{"formula": "Zr₄Nb₅WAl₂", "sg": "#38", "xc": "LDA", "spin-fluctuation repulsion μ_s": 0.41}